ZnNiScO₄ (#15) (at 300 K) was studied in r2SCAN+U, where its lattice thermal conductivity within one 100 nm grain (a) equals 8.4 W/(m K), its lattice thermal conductivity within one 100 nm grain (b) equals 7.3 W/(m K) and its lattice thermal conductivity within one 100 nm grain (c) equals 6.5 W/(m K). FeB₄O₇ (#11) (at 600 K) was studied in r2SCAN+U, where its lattice thermal conductivity within one 100 nm grain (a) equals 5.0 W/(m K), its lattice thermal conductivity within one 100 nm grain (b) equals 6.0 W/(m K) and its lattice thermal conductivity within one 100 nm grain (c) equals 5.1 W/(m K). Within r2SCAN+U, Ba₂FeScO₅ (#11) (at 300 K) is found to have a lattice thermal conductivity within one 100 nm grain (a) of 2.0 W/(m K), a lattice thermal conductivity within one 100 nm grain (b) of 2.9 W/(m K) and a lattice thermal conductivity within one 100 nm grain (c) of 2.0 W/(m K). Within r2SCAN+rVV10, Ba₃Ag₂S₄ (#12) (at 300 K) is found to have a lattice thermal conductivity within one 100 nm grain (a) of 0.74 W/(m K), a lattice thermal conductivity within one 100 nm grain (b) of 0.96 W/(m K) and a lattice thermal conductivity within one 100 nm grain (c) of 0.83 W/(m K). CaLa₂S₂F₄ (#139) (at 600 K) was studied in r²SCAN, where its lattice thermal conductivity within one 100 nm grain (a) equals 1.9 W/(m K), its lattice thermal conductivity within one 100 nm grain (b) equals 1.9 W/(m K) and its lattice thermal conductivity within one 100 nm grain (c) equals 1.2 W/(m K). Within r²SCAN, tetragonal LaOF (at 600 K) is found to have a lattice thermal conductivity within one 100 nm grain (a) of 3.5 W/(m K), a lattice thermal conductivity within one 100 nm grain (b) of 3.5 W/(m K) and a lattice thermal conductivity within one 100 nm grain (c) of 1.9 W/(m K). Within r²SCAN, SrGeTeO₆ (#149) (at 300 K) is found to have a lattice thermal conductivity within one 100 nm grain (a) of 8.3 W/(m K), a lattice thermal conductivity within one 100 nm grain (b) of 8.3 W/(m K) and a lattice thermal conductivity within one 100 nm grain (c) of 3.5 W/(m K). Within r2SCAN+U, CaNiP2O7 (P-1) (at 300 K) is found to have a lattice thermal conductivity within one 100 nm grain (a) of 1.9 W/(m K), a lattice thermal conductivity within one 100 nm grain (b) of 2.3 W/(m K) and a lattice thermal conductivity within one 100 nm grain (c) of 1.7 W/(m K). CuScSnS₄ (#74) (at 300 K) was studied in r²SCAN, where its lattice thermal conductivity within one 100 nm grain (a) equals 2.6 W/(m K), its lattice thermal conductivity within one 100 nm grain (b) equals 2.5 W/(m K) and its lattice thermal conductivity within one 100 nm grain (c) equals 2.1 W/(m K). Within r²SCAN, CuRhGeS₄ (#74) (at 300 K) is found to have a lattice thermal conductivity within one 100 nm grain (a) of 5.0 W/(m K), a lattice thermal conductivity within one 100 nm grain (b) of 5.5 W/(m K) and a lattice thermal conductivity within one 100 nm grain (c) of 5.1 W/(m K). Within r2SCAN+rVV10, Tl₂B₂Se₇ (#15) (at 300 K) is found to have a lattice thermal conductivity within one 100 nm grain (a) of 0.54 W/(m K), a lattice thermal conductivity within one 100 nm grain (b) of 0.24 W/(m K) and a lattice thermal conductivity within one 100 nm grain (c) of 0.41 W/(m K). Within r²SCAN, Ca₃Si₂O₇ (#46) (at 600 K) is found to have a lattice thermal conductivity within one 100 nm grain (a) of 1.4 W/(m K), a lattice thermal conductivity within one 100 nm grain (b) of 1.5 W/(m K) and a lattice thermal conductivity within one 100 nm grain (c) of 1.5 W/(m K). Ag₂Al₂SeS₃ (#5) (at 300 K) was studied in r²SCAN, where its lattice thermal conductivity within one 100 nm grain (a) equals 0.78 W/(m K), its lattice thermal conductivity within one 100 nm grain (b) equals 0.69 W/(m K) and its lattice thermal conductivity within one 100 nm grain (c) equals 0.76 W/(m K). Within r2SCAN+rVV10, Al2Se2S (Imm2) (at 600 K) is found to have a lattice thermal conductivity within one 100 nm grain (a) of 6.3 W/(m K), a lattice thermal conductivity within one 100 nm grain (b) of 3.2 W/(m K) and a lattice thermal conductivity within one 100 nm grain (c) of 2.8 W/(m K). MnGaAlSe₄ (#82) (at 300 K) was studied in r2SCAN+rVV10, where its lattice thermal conductivity within one 100 nm grain (a) equals 2.9 W/(m K), its lattice thermal conductivity within one 100 nm grain (b) equals 2.9 W/(m K) and its lattice thermal conductivity within one 100 nm grain (c) equals 4.1 W/(m K). AgCO₃ (#15) (at 300 K) was studied in r²SCAN, where its lattice thermal conductivity within one 100 nm grain (a) equals 2.4 W/(m K).